Calculated properties

Q: What does SevenNet-0 (machine-learned potential) give for CoFe2 (Fmmm)?
A: The unit-cell volume (12 atoms) is 132.5 Å³ and the volume per atom is 11.04 Å³.

Task: estimate the DFT-r2SCAN result for CdAgCuSiTe4 (C2).
Answer: unit-cell volume (16 atoms) 474.9 Å³

Task: estimate the DFT-r2SCAN result for NaOCN (R3m).
Answer: unit-cell volume (hexagonal axes, Z = 3) 167.2 Å³

Q: What does PET-OMat-S (machine-learned potential) give for CoIrMnGe (F-43m)?
A: The unit-cell volume is 212.1 Å³ and the number of atoms in the cell is 16.

Task: estimate the vdW-DF3-opt2 result for Ta2K3AsS11 (Cc).
Answer: unit-cell volume (68 atoms) 1633 Å³ and volume per atom 24.01 Å³

Task: estimate the DFT-PBEsol result for Ca4GeS5 (I4).
Answer: unit-cell volume (Z = 2) 439.8 Å³

Q: What does DFT-r2SCAN give for tetragonal ZrOS?
A: The unit-cell volume (Z = 2) is 82.66 Å³.

Task: estimate the DFT-r2SCAN result for Au.
Answer: unit-cell volume 70.11 Å³, number of atoms in the cell 4 and volume per atom 17.53 Å³

Q: What does DFT-PBEsol give for Si3Ge3N8 (Pm)?
A: The unit-cell volume is 159.5 Å³, the number of formula units Z is 1 and the volume per atom is 11.39 Å³.

Q: What does DFT-HSE06 give for Cu7Al (I4/mmm)?
A: The unit-cell volume (16 atoms) is 195.5 Å³.

Q: What does rSCAN give for Ti3Fe2Pd (P4/mmm)?
A: The unit-cell volume is 81.93 Å³, the number of formula units Z is 1 and the volume per atom is 13.65 Å³.

Task: estimate the BLYP+D3(BJ) result for TlGa3AlSb5 (R3m).
Answer: unit-cell volume (hexagonal axes, Z = 3) 928.0 Å³

Task: estimate the DFT-PBE result for GdCs3I2Cl4 (C2/c).
Answer: unit-cell volume (40 atoms) 1982 Å³ and volume per atom 49.54 Å³

Task: estimate the PET-OMat-S (machine-learned potential) result for MgHg2Se2Te (Cm).
Answer: unit-cell volume (12 atoms) 377.5 Å³ and volume per atom 31.46 Å³

Q: What does HSE06+D3 give for alpha-Cu2BaSe2?
A: The unit-cell volume is 412.0 Å³ and the number of atoms in the cell is 20.

Q: What does MACE-MPA-0 (machine-learned potential) give for Al6Ni3CoTi2 (I4mm)?
A: The unit-cell volume is 319.0 Å³ and the number of atoms in the cell is 24.

Task: estimate the MACE-MPA-0 (machine-learned potential) result for ZrHfN2O (I4mm).
Answer: unit-cell volume 178.4 Å³ and number of formula units Z 2

Task: estimate the DFT-r2SCAN result for Pt3Y2Si5 (Ibam).
Answer: unit-cell volume (Z = 4) 678.8 Å³

Q: What does PET-OMat-S (machine-learned potential) give for Y2Pt5Si2 (P4/mmm)?
A: The unit-cell volume (Z = 1) is 156.6 Å³.

Q: What does MS-PBEl give for wolframite-type TaScO4?
A: The unit-cell volume (Z = 2) is 143.4 Å³.

Task: estimate the DFT-r2SCAN result for In4Rh3RuNi4Mg4 (P-43m).
Answer: unit-cell volume 240.0 Å³ and number of formula units Z 1

Task: estimate the DFT-HSE06 result for Au2B2S2TeSe (C2).
Answer: unit-cell volume (16 atoms) 301.6 Å³

Q: What does SevenNet-0 (machine-learned potential) give for AlGa2P2As (P3m1)?
A: The unit-cell volume is 129.9 Å³, the number of atoms in the cell is 6 and the volume per atom is 21.66 Å³.

Task: estimate the PET-OMat-S (machine-learned potential) result for Al4GaY2Si (Amm2).
Answer: unit-cell volume 307.6 Å³, number of formula units Z 2 and volume per atom 19.22 Å³

Task: estimate the r2SCAN+rVV10 result for C16H24N2NiO10S2 (P-1).
Answer: unit-cell volume (Z = 1) 512.1 Å³

Q: What does DFT-HSE06 give for YCaAgF6 (P3)?
A: The unit-cell volume is 115.8 Å³, the number of atoms in the cell is 9 and the volume per atom is 12.86 Å³.

Task: estimate the DFT-PBEsol result for NiPtFe (P3m1).
Answer: unit-cell volume (3 atoms) 37.76 Å³

Task: estimate the PET-OMAD-S (machine-learned potential) result for In2PAs (P-4m2).
Answer: unit-cell volume (4 atoms) 107.1 Å³

Task: estimate the DFT-PBEsol result for InP (P42/mnm).
Answer: unit-cell volume (8 atoms) 214.3 Å³

Q: What does r2SCAN+rVV10 give for Ag5Br6 (C2/m)?
A: The unit-cell volume (Z = 2) is 540.1 Å³.

Task: estimate the optPBE-vdW result for YCd5 (F-43m).
Answer: unit-cell volume (Z = 4) 582.7 Å³

Task: estimate the r2SCAN+rVV10 result for H6O12N4 (P-1).
Answer: unit-cell volume (22 atoms) 225.5 Å³